First-principles data

Calculations on In2FeSiSe6 in C2 with r2SCAN+rVV10 yield a cell volume V of 527.4 Å³ and a number of atoms in the cell of 20.
With rev-vdW-DF2, we obtain for gamma-gallium monoselenide a cell volume V (hexagonal axes, Z = 6) of 300.2 Å³ and a volume per atom of 25.02 Å³.
With GFN1-xTB (tight binding), we obtain for GaIn2BN4 in Amm2 (remark: doubtful: it relaxed to a cell whose proportions differ from the given one's by over 8%) a cell volume V (Z = 2) of 205.7 Å³.
With DFT (PBE), we obtain for Ba2BiNbO6 in P4/mmm a cell volume V of 162.4 Å³, a number of formula units Z of 1 and a volume per atom of 16.24 Å³.
With PET-MAD-S 1.6 (machine-learned potential), we obtain for GaScY2N4 in Pmmm a cell volume V (8 atoms) of 102.6 Å³.
Calculations on WV2 in C2/m with r2SCAN meta-GGA yield a cell volume V of 169.4 Å³ and a number of formula units Z of 4.
Calculations on GaIn3S6 in R3 with revTPSS yield a cell volume V (hexagonal axes) of 639.4 Å³ and a number of atoms in the cell of 30.
Calculations on ScBiO4 in P2_12_12 with HSE06 hybrid DFT yield a cell volume V (12 atoms) of 150.0 Å³.
Calculations on Pb6SSe3Te2 in C2/m with r2SCAN meta-GGA yield a cell volume V of 738.7 Å³ and a number of atoms in the cell of 24.
Calculations on Sn2LaKO6 in I-42m with PBEsol+D3 yield a cell volume V of 267.8 Å³ and a number of formula units Z of 2.
Calculations on SnCu2BaS2Se2 in C2 with DFT (PBEsol) yield a cell volume V (Z = 2) of 383.9 Å³.
With r2SCAN meta-GGA, we obtain for OsFeMn4 in Cmmm a cell volume V (Z = 2) of 160.3 Å³.